Computed values

* Cu3TaSSe3 (R3m): HSE06 hybrid DFT (remark: doubtful: it includes the strain energy of another functional's geometry) E_f -0.69 eV per atom
* ScRuP (Pnma, orthorhombic): r2SCAN meta-GGA E_f -1.23 eV per atom
* BaPtGaSnGe (Aem2, orthorhombic), 1/1 superlattice: DFT-LDA (remark: doubtful: it includes the strain energy of another functional's geometry) E_f -0.72 eV per atom
* Lu2MgHfO6 (P2_1/c, monoclinic): r2SCANh E_f -3.65 eV per atom